Simulation summary

At the HSE level, LiPtH (P4/mmm) shows a unit cell volume (Z = 1) of 30.41 Å³.

According to GGA-PBE, wolframite-type ScTaO4 (P2/c) has a unit cell volume (Z = 2) of 143.0 Å³.

At the SevenNet-0+D3(BJ) (machine-learned potential) level, Bi4SnSiO10 (Cm) shows a unit cell volume of 474.9 Å³, a number of formula units Z of 2 and a volume per atom of 14.84 Å³.

At the r²SCAN level, TiTaNbMo6 (Fmm2) shows a cell volume V (Z = 4) of 580.3 Å³.

At the LDA level, D03 Fe3Ga shows a volume of the unit cell (Z = 4) of 175.0 Å³.

At the PET-MAD-S 1.6 (machine-learned potential) level, Ca2N (R-3m) shows a cell volume (hexagonal axes) of 214.5 Å³ and a number of atoms in the cell of 9.

According to r²SCAN, Nb6NiPt (Pm-3) has a volume of the conventional unit cell of 134.6 Å³ and a number of atoms in the cell of 8.

At the r²SCAN level, BaRh2Ge2As4 (P-3m1) shows a unit cell volume of 184.1 Å³ and a number of atoms in the cell of 9.